Calculations on orthorhombic ordered Ta₀.₅Nb₀.₅W₇ in Cmmm, No. 65 with r²SCAN yield a states at the Fermi level per eV per atom of its element (Ta 5d) of 0.24, a states at the Fermi level per eV per atom of its element (Nb 4d) of 0.26 and a states at the Fermi level per eV per atom of its element (W 5d) of 0.29.
With r²SCAN, we obtain for rhombohedral La₄PtAg₂In in R-3m, No. 166 a mean Bader charge (La) of 1.33 e, a mean Bader charge (Pt) of -2.01 e, a mean Bader charge (Ag) of -1.11 e and a mean Bader charge (In) of -1.09 e.
Calculations on Ti_V in alpha-divanadium pentoxide in Pmmn, No. 59 with r2SCAN+rVV10 with HSE06 band edges yield a zero phonon line (electron capture at charge 0) of 1.95 eV, a relaxation energy (electron capture at charge 0) of 1.17 eV, a mean phonon energy (electron capture at charge 0) of 72 meV, a lower bound on the Huang Rhys factor (electron capture at charge 0) of 16.3 and an emission peak if radiative (electron capture at charge 0) of 0.78 eV.
With r²SCAN, we obtain for tetragonal RbMgAgTe₂ in I-4m2, No. 119 (uniaxial [001] strain of -0.5%) a lowest optical phonon at the zone centre (negative if imaginary) of 44.80 cm⁻¹, a mean electronic relative permittivity of 5.405 and a long-wavelength refractive index (mean over directions) of 2.325.
Calculations on tetragonal Mg₂AlSn in I4/mmm, No. 139 with r²SCAN yield a colour CIELAB (L*) of 90, a colour CIELAB (a*) of 2, a colour CIELAB (b*) of 0.00 and a colour CIELAB (C*) of 2.
Calculations on rhombohedral HgGa₄P₄Se in R3m, No. 160 with r2SCAN+D3(BJ) yield a mean electron mass of 0.12 electron masses.
With r²SCAN, we obtain for tetragonal SrCu₂Si₂ in I4/mmm, No. 139 (spin-orbit: if heavy) a resistivity at 300 K of a square wire 8 nm wide in r2SCAN, with any correction for spin-orbit coupling of 18.5 μΩ cm.
With HSE06, we obtain for tetragonal Mg₂CdN₂ in I4/mmm, No. 139 a volume of 13 Å³ per atom.
Calculations on tetragonal Ag₂InSn in P4/mmm, No. 123 with r²SCAN yield a states at the Fermi level of 0.32 per eV per atom.
Calculations on orthorhombic Ta₄RhIr₃ in Pmmm, No. 47 with r²SCAN yield a states at the Fermi level of 0.70 per eV per atom.
With LDA, we obtain for AgCNS in C2/c (+4.5% shear strain between [010] and [100]) an energy relative to the unstrained cell of 2.655 meV/atom and a shear stress of 1.174 GPa.
Calculations on a-Si₀.₂C₀.₅₂₉N₀.₂₇₁:H (15 at.% H, 3.127 g/cm3) with r2SCAN+rVV10 (remark: a learned potential made the glass; the glass is under strong stress; the alloy has partly unmixed) yield an electronic dielectric constant of 5.84 and a static dielectric constant of 9.24.